{"formula": "PdCd", "sg": "Pm-3m", "xc": "r²SCAN", "density ρ [g/cm^3]": 10.72, "decomposition energy ΔE_d (compound minus competing phases) [meV atom⁻¹]": 8, "atomization energy per atom [eV per atom]": 3.04, "DOS(E_F) [per eV per atom]": 0.36}
{"formula": "Tl3O(OH)", "sg": "C2/m", "xc": "r2SCAN+rVV10 shifted to the HSE06 gap", "long-wavelength refractive index": 2.67, "ion-clamped dielectric constant": 7.14, "optical constant n at 589 nm": 2.95, "birefringence in the long-wavelength limit": 0.095, "Δn at 589 nm": 0.498, "E_onset (direct absorption, α = 1/μm) [eV]": 1.49}
{"formula": "GaAlO3", "sg": "P2/c", "case": "(1 0 0) facet", "xc": "r²SCAN", "surface energy [J m⁻²]": 1.69}
{"formula": "ZrCrAl5", "sg": "P4/mmm", "xc": "r²SCAN", "single-crystal elastic constant C11 [GPa]": 190, "single-crystal elastic constant C12 [GPa]": 21.9, "single-crystal elastic constant C13 [GPa]": 73.9, "single-crystal elastic constant C33 [GPa]": 173, "single-crystal elastic constant C44 [GPa]": 83.9, "single-crystal elastic constant C66 [GPa]": 49.8}
{"formula": "Bi2Ge2O7", "sg": "C2/m", "xc": "r²SCAN", "Fröhlich α (electrons)": 2.20, "electron polaron binding energy [meV]": 119, "m*_pol (electron) [m0]": 0.81, "Fröhlich coupling constant α for holes": 3.47, "binding energy E_pol of a hole polaron [meV]": 190, "polaron effective mass m_p* (holes) [m0]": 2.9}
{"formula": "Co3Ni2Pt4", "sg": "C2/m", "xc": "r²SCAN", "DOS at the Fermi level [per eV per atom]": 0.69}
{"formula": "BaSr2O3", "sg": "P-3m1", "xc": "HSE06", "calculated E_g (direct) [eV]": 4.15}
{"formula": "a-ZrO2–La2O3–SiO2 (76.1 mol% ZrO2, 8.7 mol% La2O3, 15.2 mol% SiO2)", "xc": "r2SCAN with HSE06's shift", "remark": "a learned potential made the glass", "calculated Tauc band gap [eV]": 5.268, "index of refraction (n) for 633 nm light": 2.083}
{"formula": "Co5Pt6Cu", "sg": "Cmmm", "xc": "r2SCAN+SOC", "spin magnetization μ₀M [T]": 0.92}
{"formula": "Rh", "case": "at 300 K", "xc": "r²SCAN", "phonon frequency at which cumulative κ_lat reaches 50% of the total [cm⁻¹]": 146, "phonon frequency at which cumulative κ_lat reaches 90% of the total [cm⁻¹]": 187}
{"formula": "Cu5Au3In", "sg": "Imm2", "xc": "PBEsol", "bulk modulus B [GPa]": 151}
{"formula": "Li3Pb2US6", "sg": "C2/m", "xc": "r²SCAN", "energy offset ΔE to the next same-spin valence band [eV]": 0.03}